Simulation summary

PBEsol predicts that GaCl3 (R-3c) (remark: without LO-TO splitting) has a highest optical phonon frequency at Γ of 310 cm^-1.